Simulation summary

NiZrSb (F-43m) by DFT (r2SCAN) -> ratio of absorption cross-section to particle volume for a small sphere suspended in water at wavelengths of 400 to 700 nm 6.4 μm²/μm³, ratio of absorption cross-section to particle volume for a small sphere suspended in water at wavelengths of 700 to 1350 nm 9.8 μm²/μm³
Au<sub>3</sub>Ca<sub>2</sub>Ge (Pmm2) by DFT (r2SCAN) -> ratio of absorption cross-section to particle volume for a small sphere suspended in water at wavelengths of 400 to 700 nm 22 μm²/μm³, ratio of absorption cross-section to particle volume for a small sphere suspended in water at wavelengths of 700 to 1350 nm 9.4 μm²/μm³
Ni<sub>4</sub>HfSc (F-43m) by DFT (r2SCAN) -> ratio of absorption cross-section to particle volume for a small sphere suspended in water at wavelengths of 400 to 700 nm 15 μm²/μm³, ratio of absorption cross-section to particle volume for a small sphere suspended in water at wavelengths of 700 to 1350 nm 2.7 μm²/μm³
NiMo<sub>5</sub>Ti<sub>6</sub> (Cmmm) by DFT (r2SCAN) -> ratio of absorption cross-section to particle volume for a small sphere suspended in water at wavelengths of 400 to 700 nm 13 μm²/μm³, ratio of absorption cross-section to particle volume for a small sphere suspended in water at wavelengths of 700 to 1350 nm 3.3 μm²/μm³
AlCu<sub>2</sub>Ac (R-3m) by DFT (r2SCAN) -> ratio of absorption cross-section to particle volume for a small sphere suspended in water at wavelengths of 400 to 700 nm 24 μm²/μm³, ratio of absorption cross-section to particle volume for a small sphere suspended in water at wavelengths of 700 to 1350 nm 4.9 μm²/μm³
Al<sub>2</sub>Ga<sub>9</sub>Ca<sub>3</sub> (Immm) by DFT (r2SCAN) -> ratio of absorption cross-section to particle volume for a small sphere suspended in water at wavelengths of 400 to 700 nm 9.7 μm²/μm³, ratio of absorption cross-section to particle volume for a small sphere suspended in water at wavelengths of 700 to 1350 nm 4.5 μm²/μm³
Y<sub>4</sub>GeS<sub>3</sub> (R-3m) by DFT (r2SCAN) -> ratio of absorption cross-section to particle volume for a small sphere suspended in water at wavelengths of 400 to 700 nm 27 μm²/μm³, ratio of absorption cross-section to particle volume for a small sphere suspended in water at wavelengths of 700 to 1350 nm 13 μm²/μm³
Rh<sub>3</sub>ZrSc<sub>2</sub>Si<sub>3</sub> (Amm2) by DFT (r2SCAN) -> ratio of absorption cross-section to particle volume for a small sphere suspended in water at wavelengths of 400 to 700 nm 13 μm²/μm³, ratio of absorption cross-section to particle volume for a small sphere suspended in water at wavelengths of 700 to 1350 nm 5.5 μm²/μm³